GGA-PBE gives NiRhRu (No. 156) a cell volume of 39.23 Å³ and a number of formula units Z of 1.
HSE gives Ta2Si (I4/mcm) a unit cell volume (12 atoms) of 192.0 Å³.
GGA-PBEsol gives In₂PAs (No. 156) a unit cell volume of 107.1 Å³ and a number of formula units Z of 1.
r²SCAN gives CuCsI₂ (No. 119) a cell volume V (Z = 2) of 296.6 Å³ and a volume per atom of 37.07 Å³.
GGA-PBEsol predicts that SrScIr4 (F-43m) has a volume of the unit cell of 420.1 Å³ and a number of atoms in the cell of 24.
PET-MAD-S 1.6+D3(BJ) (machine-learned potential) predicts that SrCa5SeTe5 (Cm) has a cell volume V of 756.9 Å³ and a number of formula units Z of 2.
r2SCAN+rVV10 predicts that MnPbCs₂Br₆ (No. 164) has a unit cell volume (10 atoms) of 358.2 Å³ and a volume per atom of 35.82 Å³.
r2SCAN+U gives Pt₂NiO₆ (No. 15) a cell volume V (144 atoms) of 1804 Å³.